DFT results

At the r²SCAN level, SrAlGeF (space group P4/nmm) shows an electron occupation of the 3p subshell per aluminum atom of 1.9, an E<sub>F</sub>-referenced center of mass of the occupied Al 3p partial DOS of -4.95 eV, an electron occupation of the 4s subshell per germanium atom of 1.4, an E<sub>F</sub>-referenced center of mass of the occupied Ge 4s partial DOS of -8.08 eV, an electron occupation of the 4p subshell per germanium atom of 3.5 and an E<sub>F</sub>-referenced center of mass of the occupied Ge 4p partial DOS of -2.52 eV.
At the r²SCAN level, Ga<sub>4</sub>Rh<sub>5</sub>Ti (space group No. 123) shows an electron occupation of the 4p subshell per gallium atom of 2.1 and an E<sub>F</sub>-referenced center of mass of the occupied Ga 4p partial DOS of -4.77 eV.
At the r²SCAN level, Ca2YMg9 (space group R-3m) shows an electron occupation of the 4d subshell per yttrium atom of 2.5 and an E<sub>F</sub>-referenced center of mass of the occupied Y 4d partial DOS of -1.09 eV.
At the r²SCAN level, Y2Sc2Si2C (space group I4/mmm) shows an electron occupation of the 4d subshell per yttrium atom of 1.9, an electron occupation of the 3d subshell per scandium atom of 1.8, an electron occupation of the 3p subshell per silicon atom of 3.4, an E<sub>F</sub>-referenced center of mass of the occupied Si 3p partial DOS of -2.11 eV, an electron occupation of the 2p subshell per carbon atom of 3.4 and an E<sub>F</sub>-referenced center of mass of the occupied C 2p partial DOS of -2.64 eV.
According to r²SCAN+rVV10, UNa<sub>2</sub>Rb<sub>3</sub>S<sub>6</sub> (space group No. 12) has an electron occupation of the 4p subshell per rubidium atom of 6.0, an E<sub>F</sub>-referenced center of mass of the occupied Rb 4p partial DOS of -10.18 eV, an electron occupation of the 6d subshell per uranium atom of 2.9, an electron occupation of the 5f subshell per uranium atom of 2.8, an E<sub>F</sub>-referenced center of mass of the occupied U 5f partial DOS of -0.91 eV and an electron occupation of the 3p subshell per sulfur atom of 4.7.
At the r²SCAN+rVV10 level, C<sub>8</sub>H<sub>8</sub>N<sub>4</sub>O<sub>2</sub> (space group No. 2) shows an electron occupation of the 2p subshell per nitrogen atom of 3.4 and a VBM-referenced center of mass of the occupied N 2p partial DOS of -5.55 eV.
According to r²SCAN+rVV10, Y<sub>8</sub>SiTe<sub>3</sub>Se<sub>3</sub> (space group No. 166) has an electron occupation of the 5p subshell per tellurium atom of 4.5, an E<sub>F</sub>-referenced center of mass of the occupied Te 5p partial DOS of -4.28 eV, an electron occupation of the 4p subshell per selenium atom of 4.5 and an E<sub>F</sub>-referenced center of mass of the occupied Se 4p partial DOS of -5.20 eV.
At the r²SCAN level, Sn<sub>2</sub>Ga<sub>3</sub>Mg<sub>8</sub> (space group No. 65) shows an electron occupation of the 5p subshell per tin atom of 4.3 and an E<sub>F</sub>-referenced center of mass of the occupied Sn 5p partial DOS of -2.28 eV.
At the r²SCAN level, HgRa<sub>3</sub>Ge<sub>2</sub>O<sub>8</sub> (space group No. 164) shows an electron occupation of the 2p subshell per oxygen atom of 5.2 and a VBM-referenced center of mass of the occupied O 2p partial DOS of -1.58 eV.
According to r²SCAN, Rh<sub>3</sub>La<sub>3</sub>Te<sub>4</sub> (space group No. 220) has an electron occupation of the 5d subshell per lanthanum atom of 2.1, an E<sub>F</sub>-referenced center of mass of the occupied La 5d partial DOS of -2.48 eV, an electron occupation of the 4f subshell per lanthanum atom of 0.2, an E<sub>F</sub>-referenced center of mass of the occupied La 4f partial DOS of -1.63 eV, an electron occupation of the 4d subshell per rhodium atom of 8.5 and an E<sub>F</sub>-referenced center of mass of the occupied Rh 4d partial DOS of -1.84 eV.
At the r²SCAN level, Hg<sub>4</sub>Rb<sub>3</sub>F<sub>12</sub> (space group No. 204) shows an electron occupation of the 4p subshell per rubidium atom of 6.0, an E<sub>F</sub>-referenced center of mass of the occupied Rb 4p partial DOS of -8.42 eV, an electron occupation of the 5d subshell per mercury atom of 9.8, an E<sub>F</sub>-referenced center of mass of the occupied Hg 5d partial DOS of -4.58 eV, an electron occupation of the 2p subshell per fluorine atom of 5.7 and an E<sub>F</sub>-referenced center of mass of the occupied F 2p partial DOS of -2.77 eV.
At the r²SCAN level, Ni<sub>4</sub>Ti<sub>4</sub>Ge<sub>7</sub> (space group No. 139) shows an electron occupation of the 3d subshell per titanium atom of 3.0, an E<sub>F</sub>-referenced center of mass of the occupied Ti 3d partial DOS of -1.98 eV, an electron occupation of the 3d subshell per nickel atom of 8.9, an E<sub>F</sub>-referenced center of mass of the occupied Ni 3d partial DOS of -2.59 eV, an electron occupation of the 4s subshell per germanium atom of 1.4 and an E<sub>F</sub>-referenced center of mass of the occupied Ge 4s partial DOS of -9.47 eV.
At the r²SCAN level, Au<sub>5</sub>AgMg<sub>2</sub> (space group No. 139) shows an electron occupation of the 4d subshell per silver atom of 9.9, an E<sub>F</sub>-referenced center of mass of the occupied Ag 4d partial DOS of -5.11 eV, an electron occupation of the 5d subshell per gold atom of 9.8 and an E<sub>F</sub>-referenced center of mass of the occupied Au 5d partial DOS of -4.81 eV.
At the r²SCAN level, Os<sub>4</sub>Nd<sub>3</sub>Ge<sub>13</sub> (space group No. 223) shows an electron occupation of the 4p subshell per germanium atom of 2.6 and an E<sub>F</sub>-referenced center of mass of the occupied Ge 4p partial DOS of -3.39 eV.
According to r²SCAN+rVV10, Zn<sub>2</sub>LiNaBr<sub>6</sub> (space group No. 15) has an electron occupation of the 3d subshell per zinc atom of 10, a VBM-referenced center of mass of the occupied Zn 3d partial DOS of -5.70 eV, an electron occupation of the 4p subshell per bromine atom of 5.7 and a VBM-referenced center of mass of the occupied Br 4p partial DOS of -1.59 eV.
According to r²SCAN+rVV10, C<sub>10</sub>H<sub>12</sub>N<sub>6</sub>O<sub>2</sub> (space group No. 14) has an electron occupation of the 2p subshell per carbon atom of 2.7, a VBM-referenced center of mass of the occupied C 2p partial DOS of -5.18 eV, an electron occupation of the 1s subshell per hydrogen atom of 0.6, a VBM-referenced center of mass of the occupied H 1s partial DOS of -6.55 eV, an electron occupation of the 2p subshell per oxygen atom of 5.0 and a VBM-referenced center of mass of the occupied O 2p partial DOS of -3.48 eV.